We ran r²SCAN with HSE06 band edges on a vacancy on the gallium sublattice (VGa) in ordered In0.75Ga0.25P [P-43m] and found that its photoluminescence linewidth at 300 K for recombination of a valence-band hole with the defect in charge state -3 is 0.20 eV.